First-principles data

CoPd4Pt in C2/m by r²SCAN -> log-log slope of magnetic moment versus volume 0.09, modulus of hydrostatic compression 192 GPa
Mg8Ir2Zn in C2/m by r²SCAN -> bulk modulus B0 64 GPa
InGa3N3As in P3m1 by BEEF-vdW -> DOS near EF (about ±0.2 eV) 0.118 states/eV per atom
CeTcPH in P4/nmm by r²SCAN -> formation enthalpy -0.94 eV/atom
InSb3Te6 in P21/m by r2SCAN+rVV10 -> modulus of rigidity (G) 7.6 GPa, tensile modulus 20.6 GPa, Poisson's coefficient ν 0.36, D_calc 6.06 g cm⁻³, modulus of hydrostatic compression 22.1 GPa, universal elastic anisotropy index 8.7
CaLa2Pd4Ga3 in P-4m2 by r²SCAN -> La 5d electron count per atom (filled states) 2.0, mean energy of the filled lanthanum 5d states measured from the Fermi level -2.28 eV, La 4f electron count per atom (filled states) 0.2, mean energy of the filled lanthanum 4f states measured from the Fermi level -1.91 eV, Pd 4d electron count per atom (filled states) 9.3, mean energy of the filled palladium 4d states measured from the Fermi level -3.34 eV
InAlN2 in Pmn2_1, neutral vacant indium site (site 1 of 2), 32-atom supercell, referenced to the pure elements by r2SCAN+D4 -> formation energy E_f 6.09 eV
Mn2Co3PtNi2 in Pmm2 by r2SCAN+rVV10 -> formation enthalpy -0.17 eV/atom
InSnBi in F-43m by GGA-PBEsol -> formation enthalpy 0.10 eV/atom
Pd5AuSi in P4/mmm by r²SCAN -> bulk modulus B0 174 GPa
GdSn2 in Cmcm by r²SCAN -> ħω_p 3.93 eV, vF,rms 6.43 ×10⁵ m/s, bulk resistivity × electron mean free path 22.0 ×10⁻¹⁶ Ω m², ωp,min 3.55 eV, largest principal plasma frequency 4.51 eV, ρ0λ along the best axis 17.5 ×10⁻¹⁶ Ω m²
CuNpTiS4 in Imma by r²SCAN -> distance to the convex hull 89 meV/atom, cohesive energy of the solid 4.97 eV/atom, D_calc 5.47 g cm⁻³, formation energy per atom including spin-orbit coupling -1.404 eV/atom